{"compound": "Ca2NiCoO6", "space_group": "No. 87", "method": "r2SCAN+U", "interband ε2 (3 eV)": 4.3, "interband ε2 (5 eV)": 1.5}
{"compound": "Sr2AuZnN", "space_group": "No. 11", "method": "r2SCAN meta-GGA", "interband ε2 (3 eV)": 5.6, "interband ε2 (5 eV)": 5.1}
{"compound": "La3Mg3Ir2Pd", "space_group": "No. 189", "method": "r2SCAN meta-GGA", "interband ε2 (0.5 eV)": 99, "interband ε2 (0.75 eV)": 59, "interband ε2 (1 eV)": 41, "interband ε2 (1.25 eV)": 31, "interband ε2 (1.5 eV)": 22, "interband ε2 (2 eV)": 17}
{"compound": "Sr2Cu4Al5", "space_group": "No. 69", "method": "r2SCAN meta-GGA", "interband ε2 (0.5 eV)": 41, "interband ε2 (0.75 eV)": 36, "interband ε2 (1 eV)": 33, "interband ε2 (1.25 eV)": 26, "interband ε2 (1.5 eV)": 26, "interband ε2 (2 eV)": 19}
{"compound": "Ca2Ni4GeSb3", "space_group": "No. 115", "method": "r2SCAN meta-GGA", "interband ε2 (0.5 eV)": 59, "interband ε2 (0.75 eV)": 29, "interband ε2 (1 eV)": 28, "interband ε2 (1.25 eV)": 18, "interband ε2 (1.5 eV)": 13, "interband ε2 (2 eV)": 9.0}
{"compound": "ZrRu3B2", "space_group": "No. 191", "method": "r2SCAN meta-GGA", "interband ε2 (3 eV)": 20, "interband ε2 (5 eV)": 9.4}
{"compound": "V6NiGe", "space_group": "Pm-3", "method": "r2SCAN meta-GGA", "interband ε2 (0.5 eV)": 84, "interband ε2 (0.75 eV)": 69, "interband ε2 (1 eV)": 61, "interband ε2 (1.25 eV)": 60, "interband ε2 (1.5 eV)": 54, "interband ε2 (2 eV)": 31}
{"compound": "Hf3Rh4Zn", "space_group": "No. 166", "method": "r2SCAN meta-GGA", "interband ε2 (0.5 eV)": 49, "interband ε2 (0.75 eV)": 27, "interband ε2 (1 eV)": 16, "interband ε2 (1.25 eV)": 13, "interband ε2 (1.5 eV)": 12, "interband ε2 (2 eV)": 11}
{"compound": "Mg2Ag7Sn2Bi", "space_group": "No. 65", "method": "r2SCAN meta-GGA", "interband ε2 (0.5 eV)": 77, "interband ε2 (0.75 eV)": 54, "interband ε2 (1 eV)": 37, "interband ε2 (1.25 eV)": 25, "interband ε2 (1.5 eV)": 20, "interband ε2 (2 eV)": 17}
{"compound": "CaPtBr5", "space_group": "No. 15", "method": "r2SCAN+rVV10", "interband ε2 (3 eV)": 3.2, "interband ε2 (5 eV)": 2.9}
{"compound": "PrVGe3", "space_group": "No. 194", "method": "r2SCAN meta-GGA", "interband ε2 (3 eV)": 26, "interband ε2 (5 eV)": 12}
{"compound": "Ba2Pt2In3Sn", "space_group": "No. 8", "method": "r2SCAN meta-GGA", "interband ε2 (3 eV)": 11, "interband ε2 (5 eV)": 5.3}
{"compound": "YRh12B6", "space_group": "No. 166", "method": "r2SCAN meta-GGA", "interband ε2 (0.5 eV)": 90, "interband ε2 (0.75 eV)": 48, "interband ε2 (1 eV)": 39, "interband ε2 (1.25 eV)": 36, "interband ε2 (1.5 eV)": 34, "interband ε2 (2 eV)": 27}
{"compound": "CaMgPtSn", "space_group": "No. 38", "method": "r2SCAN meta-GGA", "interband ε2 (0.5 eV)": 69, "interband ε2 (0.75 eV)": 38, "interband ε2 (1 eV)": 25, "interband ε2 (1.25 eV)": 22, "interband ε2 (1.5 eV)": 17, "interband ε2 (2 eV)": 15}
{"compound": "antiperovskite Sc3InB", "method": "r2SCAN meta-GGA", "interband ε2 (3 eV)": 19, "interband ε2 (5 eV)": 11}
{"compound": "Y3PdSn3Ge2", "space_group": "No. 189", "method": "r2SCAN meta-GGA", "interband ε2 (0.5 eV)": 104, "interband ε2 (0.75 eV)": 42, "interband ε2 (1 eV)": 32, "interband ε2 (1.25 eV)": 20, "interband ε2 (1.5 eV)": 23, "interband ε2 (2 eV)": 23}
{"compound": "BaMgCuGa", "space_group": "No. 160", "method": "r2SCAN meta-GGA", "interband ε2 (0.5 eV)": 38, "interband ε2 (0.75 eV)": 45, "interband ε2 (1 eV)": 39, "interband ε2 (1.25 eV)": 23, "interband ε2 (1.5 eV)": 18, "interband ε2 (2 eV)": 10}
{"compound": "Zr2CuAs4", "space_group": "No. 115", "method": "r2SCAN meta-GGA", "interband ε2 (3 eV)": 17, "interband ε2 (5 eV)": 10}
{"compound": "ordered Zr0.5Ti0.5Sb0.5As0.5", "space_group": "No. 186", "method": "r2SCAN meta-GGA", "interband ε2 (0.5 eV)": 53, "interband ε2 (0.75 eV)": 40, "interband ε2 (1 eV)": 33, "interband ε2 (1.25 eV)": 25, "interband ε2 (1.5 eV)": 22, "interband ε2 (2 eV)": 18}
{"compound": "VMnFe6", "space_group": "No. 200", "method": "r2SCAN meta-GGA", "interband ε2 (3 eV)": 19, "interband ε2 (5 eV)": 8.0}
{"compound": "PtAg3Au12", "space_group": "No. 123", "method": "r2SCAN meta-GGA", "interband ε2 (0.5 eV)": 61, "interband ε2 (0.75 eV)": 26, "interband ε2 (1 eV)": 11, "interband ε2 (1.25 eV)": 6.9, "interband ε2 (1.5 eV)": 6.5, "interband ε2 (2 eV)": 5.9}
{"compound": "La3Au2Zn2Ge4", "space_group": "No. 71", "method": "r2SCAN meta-GGA", "interband ε2 (0.5 eV)": 31, "interband ε2 (0.75 eV)": 22, "interband ε2 (1 eV)": 20, "interband ε2 (1.25 eV)": 23, "interband ε2 (1.5 eV)": 24, "interband ε2 (2 eV)": 20}
{"compound": "BaSr5Zn6", "space_group": "No. 65", "method": "r2SCAN meta-GGA", "interband ε2 (0.5 eV)": 65, "interband ε2 (0.75 eV)": 45, "interband ε2 (1 eV)": 22, "interband ε2 (1.25 eV)": 12, "interband ε2 (1.5 eV)": 9.4, "interband ε2 (2 eV)": 11}
{"compound": "Ti4Fe", "space_group": "No. 139", "method": "r2SCAN meta-GGA", "interband ε2 (0.5 eV)": 83, "interband ε2 (0.75 eV)": 66, "interband ε2 (1 eV)": 34, "interband ε2 (1.25 eV)": 20, "interband ε2 (1.5 eV)": 23, "interband ε2 (2 eV)": 25}
{"compound": "SrCu2", "space_group": "No. 12", "method": "r2SCAN meta-GGA", "interband ε2 (3 eV)": 7.0, "interband ε2 (5 eV)": 3.3}
{"compound": "PdPt3Zn4", "space_group": "No. 139", "method": "r2SCAN meta-GGA", "interband ε2 (3 eV)": 9.8, "interband ε2 (5 eV)": 6.7}
{"compound": "ordered La2ZnGa0.5Al0.5", "space_group": "No. 166", "method": "r2SCAN meta-GGA", "interband ε2 (3 eV)": 10, "interband ε2 (5 eV)": 5.9}
{"compound": "LaMg3Ag2", "space_group": "P6/mmm", "method": "r2SCAN meta-GGA", "interband ε2 (3 eV)": 4.6, "interband ε2 (5 eV)": 4.3}
{"compound": "Pd4PtSn", "space_group": "Cmmm", "method": "r2SCAN meta-GGA", "interband ε2 (3 eV)": 12, "interband ε2 (5 eV)": 5.6}
{"compound": "NiCuAs2", "space_group": "P-3m1", "method": "r2SCAN meta-GGA", "interband ε2 (0.5 eV)": 40, "interband ε2 (0.75 eV)": 39, "interband ε2 (1 eV)": 44, "interband ε2 (1.25 eV)": 50, "interband ε2 (1.5 eV)": 44, "interband ε2 (2 eV)": 21}
{"compound": "TiRuPtGa", "space_group": "No. 119", "method": "r2SCAN meta-GGA", "interband ε2 (0.5 eV)": 2.3, "interband ε2 (0.75 eV)": 4.5, "interband ε2 (1 eV)": 9.8, "interband ε2 (1.25 eV)": 15, "interband ε2 (1.5 eV)": 16, "interband ε2 (2 eV)": 24}
{"compound": "La4HfAs5", "space_group": "No. 79", "method": "r2SCAN+rVV10", "interband ε2 (3 eV)": 10, "interband ε2 (5 eV)": 8.7}